Calculated properties

crystal & symmetry & system & functional & remark & result \\
\hline
Co2O & P-31m & - & DFT-r2SCAN & doubtful & E_f -0.37 eV/atom \\
CaAg₃Si₂ (calcium silver silicide) & Cmmm, no. 65 & same cell size and shape as CaAg₃Ga₂ & optB88-vdW & - & near-Fermi-level density of states (DOS, window half-width ≈ 0.2 eV) 0.371 states/eV per atom \\
K3PaF8 & I4/mmm & - & DFT-r2SCAN & - & calculated minimum vertical band gap in the presence of SOC 4.83 eV \\
wurtzite indium(III) phosphide & P6₃mc, no. 186 & uniaxial strain ∥ [112̄0]: -2.4% & GFN1-xTB (tight binding) & - & lowest Γ-point phonon frequency excluding acoustic modes (imaginary reported as negative) 44.77 cm⁻¹ \\
B₂BiLuO₆ & R3̄, no. 148 & - & r²SCAN shifted to the HSE06 gap with spin–orbit coupling & - & photon energy at which the direct absorption coefficient reaches 1 μm⁻¹ 4.45 eV; calculated absorption onset energy minus bandgap 0.12 eV; photon energy at which the direct absorption coefficient reaches 10 μm⁻¹ 4.46 eV; direct absorption coefficient at 589 nm 0.00 per μm; ideal solar cell efficiency for a 0.5 μm thick absorber with direct absorption only 0.0 % \\
C₄₀H₂₆Br₂ & C2, no. 5 & - & r²SCAN+rVV10 & - & E_f 0.04 eV/atom \\
Ag2CdGeSeTe3 & Cm & - & DFT-HSE06 & - & calculated minimum direct energy gap 0.576 eV; harmonic average of the effective mass of holes over crystal directions 0.192 m_0 \\
LiNpCl5 & C2/c & - & r²SCAN+U & - & V_zz at the Li nucleus -0.013 ×10²¹ V/m²; EFG asymmetry (Li) 0.78; magnitude of the Li quadrupole coupling constant 0.013 MHz; highest-frequency Li NQR line 0.007 MHz \\